Q: What does r²SCAN give for hexagonal yttrium vanadium boride (YV2B6) (P6/mmm, No. 191)?
A: The shear modulus is 192 GPa, the Young's modulus is 438 GPa, the Poisson ratio is 0.14, the density is 5.04 g/cm³, the hydrostatic bulk modulus is 200 GPa and the universal anisotropy index is 0.31.

Q: What does r2SCAN+rVV10 give for tetragonal Cs2ReBr5Cl (I4mm, No. 107)?
A: The mean Bader charge (Cs) is 0.85 e, the mean Bader charge (Re) is 1.54 e, the mean Bader charge (Br) is -0.53 e and the mean Bader charge (Cl) is -0.60 e.

Task: estimate the r²SCAN result for the (001) surface of Mn2Ni4GaAl (P4/mmm) (ending in half a plane of MnGa over 2 Ni).
Answer: tensile surface stress averaged over directions 2.2 N/m

Task: estimate the HSE06 result for GeC2N4 (Pn-3m).
Answer: lowest optical phonon at the zone centre (negative if imaginary) -139.9 cm⁻¹

Q: What does r2SCAN+rVV10 give for a-In9As40Se51 (remark: a learned potential made the glass)?
A: The density is 4.761 g/cm³, the Young's modulus is 21.630 GPa, the mean coordination is 2.733, the mean bond length is 2.506 Å and the formation energy is -0.130 eV/atom.

Task: estimate the r2SCAN+rVV10 result for cubic Cs3TeO4F (P-43m, No. 215).
Answer: shear modulus 10.0 GPa, Young's modulus 26.8 GPa, Poisson ratio 0.33, density 4.42 g/cm³, hydrostatic bulk modulus 26.9 GPa and universal anisotropy index 0.32

Q: What does r²SCAN give for tetragonal Ta2Co2Au intermetallic (P4/mbm, No. 127)?
A: The shear modulus is 102 GPa, the Young's modulus is 265 GPa, the Poisson ratio is 0.29, the density is 15.4 g/cm³, the hydrostatic bulk modulus is 213 GPa and the universal anisotropy index is 0.08.

Task: estimate the r²SCAN result for rhombohedral zinc technetium fluoride (ZnTcF6) (R-3, No. 148).
Answer: quadrupole coupling size (Tc) 2.19 MHz, highest NQR line (Tc) 0.365 MHz, field gradient Vzz (F) 13.3 ×10²¹ V/m² and field gradient's asymmetry (F) 0.23

Task: estimate the r²SCAN result for Hf2PdPt3 (Pmc21).
Answer: volume 16.8 Å³ per atom

Task: estimate the r²SCAN result for Sc2IrZn (P4/mmm).
Answer: calculated band gap with spin-orbit coupling 0.00 eV

Q: What does r2SCAN+U give for triclinic lithium manganese neptunium oxide (Li2MnNpO6) (P1, No. 1)?
A: The site moments (Mn) is 3.29 μB and the site moments (Np) is 0.21 μB.

Task: estimate the r2SCAN+U+rVV10 result for monoclinic RbMnICl6 (Cm, No. 8).
Answer: energy above hull 129 meV/atom, density 3.03 g/cm³ and formation energy with spin-orbit coupling -1.083 eV/atom